{"compound": "ZrSe3", "space_group": "P21/m", "system": "(100) surface", "method": "r2SCAN+D4", "surface energy σ [J m⁻²]": 0.3}
{"compound": "Ba3ZnSn3", "space_group": "C2/m", "method": "r2SCAN", "elastic constant C46 [GPa]": -2.3}
{"compound": "Zn2(TeO3)F2", "space_group": "Pnma", "method": "r2SCAN", "total (electronic + ionic) dielectric constant": 11}
{"compound": "tungsten disulfide", "space_group": "P-6m2", "system": "Cl incorporated on the S sublattice (Cl(S)), Wyckoff position 2h (1/3, 2/3, 0.08)", "method": "HSE06", "(+/0) defect level above the top of the valence band [eV]": 1.20, "(+/0) defect level below the bottom of the conduction band [eV]": 0.49}
{"compound": "MgCdTeSe", "space_group": "R3m", "system": "In incorporated on the Cd sublattice (In(Cd)), under the most favorable growth conditions for the defect", "method": "r2SCAN+rVV10 with HSE06 band edges", "defect formation energy of the +1 charge state for E_F at the valence band edge [eV]": -0.81, "defect formation energy of the -1 charge state for E_F at the valence band edge [eV]": 2.56}
{"compound": "Sc3ZnO", "space_group": "Pm-3m", "system": "(110) slab", "method": "r2SCAN", "vacuum work function [eV]": 2.8}
{"compound": "LiLa2NpS6", "space_group": "P21/c", "method": "r2SCAN", "volume per atom [Å^3/atom]": 24}
{"compound": "TiRe2S4Se2", "space_group": "P3m1", "system": "on the lattice of NbRe2S4Se2", "method": "rev-vdW-DF2", "theoretical band-gap energy [eV]": 0.0}
{"compound": "W5MoNi2", "space_group": "P-4m2", "method": "HSEsol", "theoretical band-gap energy [eV]": 0.0}
{"compound": "calcium indium sulfide", "space_group": "Cccm", "method": "r2SCAN", "principal EFG component V_zz at the Ca site [×10²¹ V/m²]": -1.32, "Ca-site field-gradient asymmetry parameter": 0.39, "absolute value of eQV_zz/h at the calcium nucleus [MHz]": 1.30, "Ca NQR frequency ν_NQR (highest line) [MHz]": 0.274, "principal EFG component V_zz at the In site [×10²¹ V/m²]": -10.9, "In-site field-gradient asymmetry parameter": 0.66}
{"compound": "barium nickel vanadate", "space_group": "R-3", "method": "r2SCAN+U", "one-dimensional r.m.s. amplitude of vibration of barium atoms at 0 K [angstrom]": 0.041, "one-dimensional r.m.s. amplitude of vibration of nickel atoms at 0 K [angstrom]": 0.040, "one-dimensional r.m.s. amplitude of vibration of vanadium atoms at 0 K [angstrom]": 0.037, "one-dimensional r.m.s. amplitude of vibration of oxygen atoms at 0 K [angstrom]": 0.059}
{"compound": "Sr2TaWO6", "space_group": "Fm-3m", "method": "r2SCAN+U", "unsigned on-site spin magnetic moment (W, w/ SOC) [Bohr magnetons]": 1.29}